DFT results

Calculations on YPS in Pnma, No. 62 with r2SCAN+rVV10 yield a volume of 20 Å3/atom.